Simulation summary

| Formula | Space group | System | Functional | Remark | E_f [eV] |
|---|---|---|---|---|---|
| ordered Hg0.5Cd0.5Te | I-42d | neutral V_Hg, Hg-rich | r2SCAN+rVV10 | - | 1.49 |
| ordered Ta0.375Nb0.625P | P1 | neutral V_Nb (site 1 of 3), 32-atom cell, from the pure elements | r2SCAN+D3(BJ)-ATM | doubtful: it includes the strain energy of another functional's geometry | 4.98 |
| InPtTi6 | Pm-3 | neutral O_i, 32-atom cell, from the pure elements | r2SCAN | - | -4.36 |
| HTT lanthanum copper oxide | - | neutral V_O, site 4c at 0 0.5 0, O-rich | r2SCAN | Another defect let the crystal relax to a form that is 3 meV per atom lower, so the crystal is unstable at 0 K, and these numbers are for the undistorted form | 3.10 |
| SnZrScC | P-3m1 | neutral V_C (next to 6 Zr), 32-atom cell, from the pure elements | SOGGA | doubtful: it includes the strain energy of another functional's geometry | 3.09 |
| Pt3Ir3Ti2 | Pmmm | neutral Ir_Pt (next to 6 Ir, 2 Pt and 4 Ti), 32-atom cell, from the pure elements | PET-OMat-S (machine-learned potential) | - | 0.09 |
| Y2NiZn7 | P-4m2 | neutral Zn vacancy (site 5 of 5), 30-atom cell, from the pure elements | LDA | doubtful: it includes the strain energy of another functional's geometry | 1.64 |
| MoNbTa2Se8 | Imm2 | neutral Ta_i, 24-atom cell, from the pure elements | SevenNet-0 (machine-learned potential) | doubtful: it includes the strain energy of another functional's geometry | 0.21 |